Simulation summary

## monoclinic Na3CuSnSe4 (sodium copper tin selenide) (space group P21/c, No. 14)
r²SCAN+rVV10 results
elastic constant (C11): 35.9 GPa
elastic constant (C12): 19.5 GPa
elastic constant (C13): 23.4 GPa
elastic constant (C22): 55.1 GPa
elastic constant (C23): 21.2 GPa
elastic constant (C33): 46.3 GPa

## monoclinic SnGe4Se5 (space group C2/m, No. 12), -1% strain applied along the [100] axis
DFT-PBEsol results
volume: 22.3 Å³/atom

## WSeCl4 (space group I4)
r²SCAN+rVV10 results
net moment: 0.00 μB/atom

## h-BN, N antisite on the B site neighboring a N antisite on the B site
PBE0 results
remark: the host may rearrange around N_B–N_B(-1)
transition level above valence band (0/-1): 5.07 eV

## alpha-Al2O3, N dopant on an O site
DFT-HSE06 results
transition level above valence band (0/-1): 2.94 eV
transition level below conduction band (0/-1): 5.17 eV

## Pd4Al3 (space group Immm)
HISS results
density of states within about 0.4 eV of the Fermi level: 0.281 states/eV per atom

## tetragonal ScZr2Zn intermetallic (space group P4mm, No. 99)
DFT-r2SCAN results
magnetisation: 0.071 T
spin polarisation at Fermi level: -13 %

## monoclinic CrCl3
r²SCANh results
energy of formation: -1.58 eV/atom
experiment: formation enthalpy = -136.2 kcal/mol (violet form)

## CsHoZnTe3 (space group Cmcm)
DFT-PBE results
energy of formation: -1.10 eV/atom

## orthorhombic SrAg2GeSe4 (space group I222, No. 23), (001) slab
DFT-r2SCAN results
surface energy: 0.35 J/m2

## monoclinic TaOBrCl2 (space group C2/m, No. 12)
r²SCAN+rVV10 results
electron mass (along b): 0.80 m_e
electron mass (at 15° from [101]): 4.6 m_e
electron mass (at 5° from [10−1]): 12 m_e

## tetragonal Co2PtPdSi2 (cobalt platinum palladium silicide) (space group P4mm, No. 99), +1.5% strain applied along the [110] axis
SCAN results
density of states within about 0.2 eV of the Fermi level: 0.661 states/eV per atom

## monoclinic HfTeSe4 (space group C2/m, No. 12), 2D form, number of layers: 2
HSE06+D3 results
cleavage energy: 0.24 J/m2

## Ca6Bi2AsP (space group P21/c), self-trapped hole
r²SCAN+rVV10 results
remark: no self-trapped carrier was found
trapping energy: 0.00 eV

## tetragonal YPd4Sb2 (yttrium palladium antimonide) (space group P42/mnm, No. 136), (001) slab, 6.5 Å thick film
DFT-r2SCAN results
mean distance to the nearest neighbour: 2.701 Å
distance between the film's outermost nuclei: 4.491 Å
shortest distance between two atoms: 2.582 Å

## triclinic CsCr2ThO8 (cesium chromium thorium oxide) (space group P-1, No. 2)
DFT-HSE06 results
calculated least direct gap: 2.00 eV
calculated band gap with spin-orbit coupling: 1.96 eV

## BiB3O6 (space group C2)
r²SCAN+rVV10 results
density: 5.18 g/cm³
energy above competing phases: 37 meV/atom
cohesive energy: 6.19 eV/atom
experiment: density = 4.896 g/cm³

## γ-MoC (space group P-6m2, No. 187)
r²SCAN+SOC results
remark: The undoped crystal's own electrons and holes change the coefficient by 10 μV/K or more up to 10²¹ per cm³ at 300 K, up to 10²¹ at 600 K and up to 10²¹ at 900 K, and the second set's often at heavier doping and lower temperature too. Those values hang on the overlap, and on giving electrons and holes the same relaxation time. r2SCAN can close a real gap. HSE06 gives these bands no gap
undoped conductivity over relaxation time (a, 300 K): 380 ×10¹⁸ per Ω m s
undoped conductivity over relaxation time (a, 600 K): 390 ×10¹⁸ per Ω m s
undoped conductivity over relaxation time (a, 900 K): 390 ×10¹⁸ per Ω m s
undoped conductivity over relaxation time (c, 300 K): 280 ×10¹⁸ per Ω m s
undoped conductivity over relaxation time (c, 600 K): 280 ×10¹⁸ per Ω m s
undoped conductivity over relaxation time (c, 900 K): 290 ×10¹⁸ per Ω m s

## cubic VMo2Cr intermetallic (space group Fm-3m, No. 225)
DFT-r2SCAN results
energy of formation: 0.01 eV/atom

## tetragonal CaAgZnSi2 (calcium silver zinc silicide) (space group I-4m2, No. 119), neutral Ag self-interstitial, vs. pure elements, 25 atoms/cell
DFT-r2SCAN results
defect formation energy: 2.58 eV

## MgGeTe2 (space group R-3m), Te on Ge's site
r²SCAN+rVV10 with HSE06 band edges results
remark: further charges may be stable
zero phonon line (electron capture at charge +1): 0.46 eV
relaxation energy (electron capture at charge +1): 0.18 eV
mean phonon energy (electron capture at charge +1): 12 meV
lower bound on the Huang Rhys factor (electron capture at charge +1): 14.9
classical barrier to nonradiative capture (electron capture at charge +1): 0.10 eV
emission peak if radiative (electron capture at charge +1): 0.28 eV

## trigonal C6H18Cl2MnN18O4 (space group P3, No. 143)
r²SCAN+rVV10 results
electrons per atom (filled shells, N 2p): 3.5
band centre from the valence band top (filled shells, N 2p): -6.14 eV
electrons per atom (filled shells, H 1s): 0.5
band centre from the valence band top (filled shells, H 1s): -8.38 eV
electrons per atom (filled shells, Cl 3p): 3.5
band centre from the valence band top (filled shells, Cl 3p): -3.58 eV

## orthorhombic Y2ScCuAl3Ge2 (space group Amm2, No. 38)
DFT-r2SCAN results
shear modulus: 58.7 GPa
Young's modulus: 145 GPa
Poisson ratio: 0.24
density: 5.03 g/cm³
hydrostatic bulk modulus: 92.0 GPa
universal anisotropy index: 0.55

## rhombohedral Mn2CrTaO6 (manganese chromium tantalum oxide) (space group R3, No. 146), 300 K
r²SCAN+U results
cubic forces at classical thermal displacements percent of harmonic: 15
four phonon percent of heat carrying phonons scattering: 8
tunnelling percent of conductivity: 6

## orthorhombic LaZn2GaAl intermetallic (space group Imm2, No. 44), (001) biaxial strain, ε = +1%
AM05 results
density of states within about 0.2 eV of the Fermi level: 0.298 states/eV per atom

## monoclinic Sb2Se2ICl (space group C2/m, No. 12)
r²SCAN+rVV10 results
mean electron mass: 0.27 m_e

## rhombohedral MgCdO2 (magnesium cadmium oxide) (space group R-3m, No. 166), Li dopant on a Mg site, growth conditions giving the lowest defect formation energy
r²SCAN with HSE06 band edges results
formation energy with Fermi level in mid gap: 0.63 eV

## triclinic Sr6Fe5O15 (strontium iron oxide) (space group P1, No. 1)
r²SCAN+U results
bulk over shear modulus: 1.92
longitudinal sound speed: 5.74 km/s
transverse sound speed: 3.18 km/s
mean sound speed: 3.54 km/s
Debye temperature: 445 K
minimum lattice thermal conductivity: 1.2 W/(m K)

## trigonal LiMgWF6 (lithium magnesium tungsten fluoride) (space group P-31c, No. 163)
r²SCAN+U results
electron density of states mass: 0.62 m_e
effective density of conduction states at 300 K: 1.2e+19 per cm³
distance to the next conduction band of its spin: 0.94 eV
hole mass: 19 m_e
hole density of states mass: 21 m_e
effective density of valence states at 300 K: 2.4e+21 per cm³

## monoclinic Yb2NiIrO6 (ytterbium nickel iridium oxide) (space group C2/m, No. 12)
r²SCAN+U results
site moments (Yb): 0.74 μB
site moments (Ni): -1.63 μB
site moments (Ir): 0.59 μB

## monoclinic MgRh2 intermetallic (space group Cm, No. 8)
DFT-r2SCAN results
states at the Fermi level per eV per atom of its element (Rh 4d): 1.08

## orthorhombic Ru2Ir3Co intermetallic (space group Amm2, No. 38)
SevenNet-0 (machine-learned potential) results
lowest optical phonon at the zone centre (negative if imaginary): 38.75 cm⁻¹